Simulation summary

Formula, Symmetry, Case, Method, "Constant-volume heat capacity at 298 K (PBEsol, harmonic approximation) [J/(mol K)]", experiment
RbLa2CuTeS3, Cmcm, element: Rb, "PBEsol, harmonic, at constant volume", 189.6, -
KNd2CuS4, Cmcm, -, "PBEsol, harmonic, at constant volume", 187.2, -
TaVO5, Cmcm, -, "PBEsol, harmonic, at constant volume", 130.2, -
BaPb2F6, P-3m1, -, "PBEsol, harmonic, at constant volume", 211.5, -
YbRhH3, Pm-3m, element: Rh, "PBEsol, harmonic, at constant volume", 73.0, -
ScRh2Sn, Fm-3m, -, "PBEsol, harmonic, at constant volume", 94.8, -
KC8, P6/mmm, -, "PBEsol, harmonic, at constant volume", 98.1, -
Li2CuSi2, I4_1/amd, -, "PBEsol, harmonic, at constant volume", 104.5, -
rhombohedral BaTiO3, -, -, "PBEsol, harmonic, at constant volume", 101.0, BaTiO3 (P4mm): heat capacity 102.5 J/(mol K) (298 K)
HfBeSi, P63/mmc, element: Hf, "PBEsol, harmonic, at constant volume", 57.9, -
BeZnSn2As4, I-4, -, "PBEsol, harmonic, at constant volume", 181.6, -
ScSb, P6_3/mmc, element: Sc, "PBEsol, harmonic, at constant volume", 47.4, -